crystal & space group & theory & result \\
\hline
MnNiSeS3 & Cm & rev-vdW-DF2 & unit cell volume 202.3 Å³; number of atoms in the cell 12 \\
Ta2MoN5 & C2/m & r2SCAN & cell volume 401.0 Å³; number of formula units Z 4 \\
AuBiW2O8 & P-1 & HSE06 & unit cell volume 168.5 Å³; number of atoms in the cell 12 \\
La3AlS6 & P3m1 & PET-OMAD-S+D3(BJ) (machine-learned potential) & volume of the unit cell (Z = 1) 226.9 Å³ \\
AgVP2S6 & P2/c & r2SCAN+rVV10 & unit cell volume 409.4 Å³; number of atoms in the cell 20 \\
Ga5AlAs4Sb2 & P3m1 & PBEsol & unit cell volume (12 atoms) 295.6 Å³; volume per atom 24.63 Å³ \\
CoPd2 & P4/nmm & r2SCAN & volume of the unit cell (Z = 2) 82.08 Å³ \\
Sc3Rh5B2 & P4/mbm & r2SCAN+rVV10 & cell volume V 273.4 Å³; number of atoms in the cell 20 \\